BEEF-vdW run on Hf2Ti3VN6 in P-3m1, #164 finished: cell volume = 122.8 Å³, number of atoms in the cell = 12
vdW-DF2 run on LaClAt2 in R3m, #160 finished: cell volume (hexagonal axes, 12 atoms) = 522.7 Å³
SevenNet-0 (machine-learned potential) run on Hf2Zr4CP5 in P3m1, #156 finished: cell volume = 208.7 Å³, number of atoms in the cell = 12
r2SCAN+D3(BJ)-ATM run on ordered Al0.5Ga0.5O in Imm2, #44 finished: cell volume = 103.6 Å³, number of atoms in the cell = 8
r2SCAN run on LaPd2Sn3 in Pbcm, #57 finished: cell volume (24 atoms) = 550.6 Å³
r2SCAN run on AlB8 in R-3m, #166 finished: cell volume (hexagonal axes) = 196.0 Å³, number of atoms in the cell = 27
PBEsol run on LuScSi in I4/mmm finished: cell volume (12 atoms) = 252.5 Å³
r2SCAN run on Sr3B2N4 in Pm-3m, #221 finished: cell volume = 445.2 Å³, number of formula units Z = 3, volume per atom = 16.49 Å³